Simulation summary

formula; space group; method; result
Ac5U2S12; C2/m; r2SCAN+rVV10; "unit-cell volume 1126 Å³; number of atoms in the cell 38"
Mn2F7; P2_1; r2SCAN+U; "unit cell volume 211.0 Å³; number of atoms in the cell 18"
Al2InAs2P; Pm; GGA-PBEsol; cell volume V (12 atoms) 283.3 Å³
dipotassium sulfide; Amm2; r2SCAN+rVV10; "cell volume 1253 Å³; number of atoms in the cell 42"
Ba2TaO5; P21; r²SCAN; volume of the conventional unit cell (80 atoms) 1283 Å³
Pb4SSeTe2; P4mm; PET-OMAD-S (machine-learned potential); "unit cell volume 242.9 Å³; number of formula units Z 1"
lithium metatitanate; Immm; HSE; "conventional cell volume 102.1 Å³; number of atoms in the cell 12"
BiCu3Mn4O12; Im-3; r2SCAN+U; volume of the unit cell (40 atoms) 389.6 Å³
NiIr2Si6; Immm; MACE-MPA-0 (machine-learned potential); unit cell volume (Z = 2) 268.4 Å³
LaTh3N5; P3m1; r²SCAN; volume of the unit cell (Z = 1) 163.1 Å³
rock-salt sodium fluoride; Fm-3m; RPBE; volume of the conventional unit cell (Z = 4) 111.9 Å³
ZrPd3Si2; P6/mmm; HSE; "volume of the conventional unit cell 95.50 Å³; number of formula units Z 1"
Mn2ScSi2; Pbcm; GGA-PBE; "unit cell volume 275.4 Å³; number of atoms in the cell 20"
MoWSe4; Pmma; PBE+D3(BJ); "conventional cell volume 237.8 Å³; number of atoms in the cell 12; volume per atom 19.81 Å³"
Ca2SbPO6; Fm-3m; GGA-PBE; "cell volume V 486.4 Å³; number of atoms in the cell 40"
chromium(III) tantalate; P2/c; r2SCAN+U; "unit cell volume 128.3 Å³; number of formula units Z 2"